formula  space group  system  theory  lowest zone-center optical phonon frequency (negative if imaginary) [cm^-1]
Co₂RhNi₃Mg₆  Immm, orthorhombic  +2% equibiaxial strain in (001)  PET-MAD-S 1.6 (machine-learned potential)  62.67